First-principles data

| Crystal | Space group | System | Theory | Remark | Result |
|---|---|---|---|---|---|
| orthorhombic AsInS3 | Pnma, #62 | - | r2SCAN and r2SCAN+rVV10 | - | ion-clamped dielectric constant 7.89; ε0 − ε∞ 10.9; index of refraction 2.81; refractive index anisotropy (Δn) 0.525; R (below Eg) 0.225; high-frequency polarizability α∞ 19.2 Å³ per formula unit |
| trigonal As2Cd2Sr | P-3m1, #164 | - | HSE06 with spin–orbit coupling | - | intrinsic Seebeck coefficient at 600 K -471 μV K⁻¹; intrinsic Seebeck coefficient at 900 K -324 μV K⁻¹ |
| CuIn3P2Te2 | P-4m2 | - | TASK | - | calculated direct–fundamental bandgap difference (TASK) 0.00 eV |
| monoclinic NiPt2Se6 | C2/m, #12 | - | r2SCAN+rVV10 | - | R at λ = 450 nm 49 %; R at λ = 550 nm 45 %; R at λ = 633 nm 46 %; R at λ = 650 nm 46 % |
| monolayer LaOBr stacked on monolayer ZrSe2 | - | - | r2SCAN+rVV10 with HSE06 band edges | this method failed a lab check: barrier for holes | valence-band offset (ZrSe2 minus LaOBr) 1.90 eV |
| sellaite (magnesium difluoride) | - | (100) surface, top layer F, then Mg | r²SCAN | - | energy of filled surface states above the top of the valence band 0.47 eV; directionally averaged tensile surface stress 0.6 N/m |
| tetragonal La2Pt2Sn | P4/mbm, #127 | - | r²SCAN | - | unscreened free-carrier plasma energy ħω_p 3.84 eV; lowest unscreened intraband plasma energy over electric-field directions 3.43 eV; lowest plasmon energy ħω_pl 12.71 eV; total solar absorptance of an opaque surface 44 %; visible light transmission (VLT) through a 10 nm film 32 %; width of the hyperbolic region 0.00 eV |
| orthorhombic AgMgSr | Pnma, #62 | (001) surface, film thickness 8.8 Å | vdW-DF-cx | doubtful | N(E) within ~0.2 eV of EF 0.633 states/eV per atom |